Crystal; Space group; System; Method; Remark; Result
Zn₂TaSb; I4̄m2, tetragonal; -; MACE-MPA-0 (machine-learned potential); -; volume 16.9 Å³/atom
WK₂O₂F₄; C2/m, monoclinic; -; r2SCAN meta-GGA; -; "lowest optical phonon at the zone centre (negative if imaginary) 38.29 cm⁻¹; mean electronic relative permittivity 2.512; long-wavelength refractive index (mean over directions) 1.585"
Al₃Nb₂; Fdd2, orthorhombic; -; r2SCAN meta-GGA; -; mean interband ε2 from 800 to 2500 nm 31
SnCuLu; P6₃mc, hexagonal; -; r2SCAN meta-GGA; -; calculated band gap with spin-orbit coupling 0.00 eV
C5H9Cl4FeN2; P21; -; r2SCAN+rVV10; -; "nearest neighbours (H–C) 1.08 Å; nearest neighbours (N–C) 1.33 Å; nearest neighbours (Fe–Cl) 2.19 Å"
AmVP₂O₈; C2/m, monoclinic; -; r2SCAN+U; -; "energy above hull 22 meV/atom; density 5.45 g/cm³; formation energy with spin-orbit coupling -2.818 eV/atom"
Pd₄La₂AsP₃; P4̄m2, tetragonal; -; r2SCAN meta-GGA; -; volume 18.4 Å³/atom
Pt₂LaSi₂; P4/nmm, tetragonal; (101) surface plane, outermost layer half a plane of La, subsurface PtSi; r2SCAN meta-GGA; -; work function 2.97 eV
Mg₂BaS₃; Immm, orthorhombic; -; SevenNet-l3i5 (machine-learned potential); -; lowest optical phonon at the zone centre (negative if imaginary) 63.72 cm⁻¹
GaCu₂YSr₂O₇; Ima2, orthorhombic; -; r2SCAN meta-GGA; -; "nearest neighbours (Ga–O) 1.83 Å; nearest neighbours (Cu–O) 1.92 Å; nearest neighbours (Y–O) 2.36 Å; nearest neighbours (Sr–O) 2.46 Å"
LaNi2Al9; P6/mmm; -; r2SCAN meta-GGA; -; "plasma frequency 4.45 eV; rms Fermi velocity 5.60 ×10⁵ m/s; resistivity times mean free path 14.7 ×10⁻¹⁶ Ω m²; lowest plasma frequency 4.35 eV; highest plasma frequency 4.51 eV; resistivity times mean free path along best axis 14.7 ×10⁻¹⁶ Ω m²"
C₃H₇NNiO₇; P2₁2₁2₁, orthorhombic; -; r2SCAN+U+rVV10; -; magnetic moment 0.00 μB/atom
RuHfSi; P6̄m2, hexagonal; -; MACE-MPA-0 (machine-learned potential); -; volume 16.0 Å³/atom
Cu₂YAs₂; P3̄m1, trigonal; no spin; r2SCAN+rVV10; -; "density 6.62 g/cm³; cohesive energy 4.47 eV/atom; states at Fermi level 0.437 per eV per atom"
MnCu₂Se₄; Imma, orthorhombic; -; r2SCAN meta-GGA; -; states at the Fermi level 0.48 per eV per atom
TmHo₂Rb₃Te₆; C2/m, monoclinic; -; r2SCAN+rVV10; -; volume 36.1 Å³/atom
As₂Se₂S; R3m, rhombohedral; holes; r2SCAN with spin–orbit coupling; The undoped crystal's own electrons and holes change the coefficient by 10 μV/K or more up to 10¹⁸ per cm³ at 600 K and up to 10¹⁹ at 900 K, and the second set's often at heavier doping and lower temperature too. Those values hang on the gap, and on giving electrons and holes the same relaxation time. r2SCAN usually makes a gap too narrow. HSE06 gives these bands a gap of 0.97 eV; "Seebeck coefficient at 600 K (doping 1e+18 per cm³) 666 μV/K; Seebeck coefficient at 600 K (doping 1e+19 per cm³) 493 μV/K; Seebeck coefficient at 600 K (doping 1e+20 per cm³) 299 μV/K; Seebeck coefficient at 600 K (doping 1e+21 per cm³) 122 μV/K"
AlMoVTi; F4̄3m, cubic; -; r2SCAN meta-GGA; -; "plasma frequency 2.53 eV; rms Fermi velocity 3.15 ×10⁵ m/s; resistivity times mean free path 25.8 ×10⁻¹⁶ Ω m²; spin polarisation of current 3 %"
Rb2NpPu2Se6; C2/m; -; r2SCAN+rVV10; -; "field gradient Vzz (Rb) -4.05 ×10²¹ V/m²; field gradient's asymmetry (Rb) 0.06; quadrupole coupling size (Rb) 13.1 MHz; highest NQR line (Rb) 6.54 MHz"
Al₂Au₁₂Ca₅; C2/m, monoclinic; -; r2SCAN meta-GGA; -; "plasma frequency 3.24 eV; rms Fermi velocity 4.90 ×10⁵ m/s; resistivity times mean free path 24.6 ×10⁻¹⁶ Ω m²; lowest plasma frequency 2.25 eV; highest plasma frequency 4.16 eV; resistivity times mean free path along best axis 16.0 ×10⁻¹⁶ Ω m²"
Ga₄RuLa; Pmma, orthorhombic; -; r2SCAN meta-GGA; -; "quadrupole coupling size (Ru) 10.2 MHz; highest NQR line (Ru) 2.75 MHz"
Fm-3m Pt(111) on P-3m1 Ta2C(01-11); -; -; r2SCAN+rVV10; -; "work of separation 4.62 J/m²; shortest distance across 2.25 Å; contact potential 1.29 eV"
Al₂Mg₂S₅; P3̄m1, trigonal; holes; r2SCAN with spin–orbit coupling; -; "Seebeck coefficient at 900 K (doping 1e+18 per cm³) 739 μV/K; Seebeck coefficient at 900 K (doping 1e+19 per cm³) 541 μV/K; Seebeck coefficient at 900 K (doping 1e+20 per cm³) 343 μV/K; Seebeck coefficient at 900 K (doping 1e+21 per cm³) 149 μV/K"
elpasolite ScKCs₂Cl₆; -; -; TPSS; -; formation energy -2.16 eV/atom
V₂TaTe₆; C2/m, monoclinic; -; r2SCAN meta-GGA; With all its spins parallel, the crystal lies 4.1 meV per spin above this order in r2SCAN+rVV10, which is far less than in the model. So its spins don't follow the model, and none of these values can be relied on; mean spins with what they induce (V) 1.67 μB
VN (100) (Fm3̄m) on top of AlGa₃N₄ (010) (Cm) [wurtzite (11-20)]; -; -; r2SCAN+rVV10; -; "shortest distance across 1.94 Å; interface dipole -0.684 eV"
MoNaFr₂Cl₆; Fm3̄m, cubic; -; r2SCAN+U+rVV10; -; "mean Bader basin volume (Fr) 39.7 Å³; mean Bader basin volume (Na) 8.9 Å³; mean Bader basin volume (Mo) 14.0 Å³; mean Bader basin volume (Cl) 30.5 Å³"
AlCu₃; Pm3̄n, cubic; -; r2SCAN meta-GGA; -; "plasma frequency 5.83 eV; rms Fermi velocity 7.44 ×10⁵ m/s; resistivity times mean free path 11.7 ×10⁻¹⁶ Ω m²"
In₃CaNa₃Cl₈; R3̄m, rhombohedral; -; r2SCAN+rVV10 shifted to the HSE06 gap; -; "refractive index at 589 nm (across c) 1.95; refractive index at 589 nm (along c) 1.97"
Ba5MgIn4; P4/mmm; -; r2SCAN meta-GGA; -; "width of hyperbolic range 0.00 eV; mean interband ε2 from 800 to 2500 nm 27"
YZrB4; Immm; -; r2SCAN meta-GGA; -; "plasma frequency 4.92 eV; rms Fermi velocity 7.11 ×10⁵ m/s; resistivity times mean free path 14.9 ×10⁻¹⁶ Ω m²; lowest plasma frequency 4.77 eV; highest plasma frequency 5.03 eV; resistivity times mean free path along best axis 14.2 ×10⁻¹⁶ Ω m²"
Hf5Co4Ru; P4/mmm; -; r2SCAN meta-GGA; -; "plasma frequency 3.96 eV; rms Fermi velocity 5.12 ×10⁵ m/s; resistivity times mean free path 16.9 ×10⁻¹⁶ Ω m²; lowest plasma frequency 3.31 eV; highest plasma frequency 4.25 eV; resistivity times mean free path along best axis 14.9 ×10⁻¹⁶ Ω m²"